compound	space group	functional	result
Ba2Mg5Zn5	Pmmm	r2SCAN	electron phonon coupling lambda 0.48; three lowest branches share of lambda 21 %; superconducting temperature 0.66 K; superconducting temperature anisotropic 0.70 K; superconducting temperature by McMillan's formula 0.78 K; superconducting temperature by Allen and Dynes formula 0.80 K
Al9Si2O16(BO3)	Cm	r2SCAN	strongest Raman line 386 cm-1; strongest Raman line percent of area 6; strongest Raman line efficiency 1.7 ×10⁻⁹ per cm per sr; total Raman efficiency 28 ×10⁻⁹ per cm per sr; mean electronic permittivity 2.68